DFT results

According to HSE06, Sb on Te's site in Ca3TeO6 [P21/c] (remark: further charges may be stable) has a (+1/0) thermodynamic transition level above the valence band edge of 0.75 eV, a (+1/0) thermodynamic transition level below the conduction band edge of 4.70 eV, a (0/−1) thermodynamic transition level above the valence band edge of 0.89 eV and a (0/−1) thermodynamic transition level below the conduction band edge of 4.56 eV.
At the r2SCAN shifted to the HSE06 gap level, RbSF5 [Pnma] shows a n_a(589 nm) of 1.43, an index of refraction along b at a wavelength of 589 nm of 1.55 and a refractive index along the c axis at 589 nm of 1.54.
According to r2SCAN+rVV10, C16H18O3 [P21] has a cell volume per atom of 8.6 Å3/atom.
According to MACE-MPA-0+D3(BJ) (machine-learned potential), Zn3NCl2I [Pm] has a frequency of the lowest Γ-point optical mode (negative values denote imaginary frequencies) of 54.81 cm^-1.